Simulation summary

According to optB86b-vdW, ZnPd₂Mo (I4/mmm) has an electronic density of states near the Fermi level (within about 0.4 eV) of 1.003 states/eV per atom. At the r²SCAN level, Cd on GaSb(001) shows a γ_int of 0.44 J/m². At the r²SCAN level, Pd(PO4)(OH) (P-1) shows an energy above the hull (EAH) of 0.0 meV per atom, a cohesive energy of 4.38 eV atom⁻¹ and a D_calc of 4.35 g/cm^3. At the r²SCAN level, TlAs₂O₆ (P-31m) (T/K = 600) shows a cutoff frequency for 50% of the phonon heat transport in 100 nm grains of 148 cm^-1 and a cutoff frequency for 90% of the phonon heat transport in 100 nm grains of 366 cm^-1. At the AM05+SOC level, AlPtRhMn (F-43m) shows a net magnetic moment μ of 1.13 Bohr magnetons per atom. At the PBE0 level, a nitrogen-site vacancy complexed with substitutional boron on the aluminum site (VN–BAl) in aluminum nitride (remark: B_Al–v_N can rearrange into a lower defect) shows a pairing energy (B_{Al} (q = 0) + V_{N} (q = +3) -> (B_{Al}–V_{N}) (q = +3), positive if bound) of 2.12 eV, a pairing energy (B_{Al} (q = 0) + V_{N} (q = +2) -> (B_{Al}–V_{N}) (q = +2), positive if bound) of 1.58 eV, a pairing energy (B_{Al} (q = 0) + V_{N} (q = +1) -> (B_{Al}–V_{N}) (q = +1), positive if bound) of 1.10 eV, a pairing energy (B_{Al} (q = 0) + V_{N} (q = 0) -> (B_{Al}–V_{N}) (q = 0), positive if bound) of 0.69 eV and a pairing energy (B_{Al} (q = 0) + V_{N} (q = -1) -> (B_{Al}–V_{N}) (q = -1), positive if bound) of 0.73 eV. At the r²SCAN level, FePuH₅ (Immm) shows a shortest Fe–H bond length of 1.58 Å and a shortest Pu–H bond length of 2.34 Å. According to r²SCAN, Y₈C₃Se₃S (R-3m) has a spectral reflectance R(λ) at 450 nm of 30 %, a spectral reflectance R(λ) at 550 nm of 31 %, a spectral reflectance R(λ) at 633 nm of 33 % and a spectral reflectance R(λ) at 650 nm of 32 %. According to r²SCAN, CuIr₂Ni (P4mm) has a bulk resistivity times mean free path along the axis where the product is largest of 10.9 ×10⁻¹⁶ Ω m² and a spin polarization of the current of 3 %. At the r²SCAN+SOC level, a neutral zinc-site vacancy (VZn) in Zn₂Au₂Pd₅ (C2/m) (relative to the pure elements, supercell of 36 atoms) (remark: doubtful: it includes the strain energy of another functional's geometry) shows a defect formation enthalpy ΔHf of 2.15 eV. At the r²SCAN level, silver(II) fluoride (P4₁2₁2) shows a D_calc of 5.77 g/cm^3, an energy relative to competing phases of 20 meV per atom and a cohesive energy of 2.83 eV atom⁻¹. Measurements on AgF2 (orthorhombic, Pbca) find a density of 5.942 g/cm³. At the r²SCANh level, MoIn₂O₆ (P321) shows an E_form of -1.90 eV atom⁻¹. According to r²SCAN+rVV10, the (101) surface plane of Bi₂Mn₂Ba (I4/mmm) (outermost layer Bi, subsurface Mn, from the bulk band edges) has a surface EA of 3.99 eV. At the r²SCAN level, Al₃Y₃Si₂ (Cmcm) shows a 44 component of the elastic stiffness tensor in Voigt notation of 43.9 GPa, a 55 component of the elastic stiffness tensor in Voigt notation of 70.6 GPa and a 66 component of the elastic stiffness tensor in Voigt notation of 58.1 GPa. At the r²SCAN level, PdIr₂Rh₄ (R-3m) shows a theoretical bandgap of 0.00 eV. At the r²SCAN+U level, Al2VO(BO3)2 (R32) shows a main component Vzz of the EFG tensor at Al of -3.26 ×10²¹ V/m², an EFG asymmetry (Al) of 0.00, a magnitude of the Al quadrupole coupling constant of 11.6 MHz, a highest NQR transition frequency for Al of 3.47 MHz, a main component Vzz of the EFG tensor at V of 2.63 ×10²¹ V/m² and an EFG asymmetry (V) of 0.00.